Computed values

According to r²SCAN, Pb2CdSn2S5 (space group No. 166) (+1% biaxial strain in the (0001) plane) has a V/N of 24.7 Å³ per atom.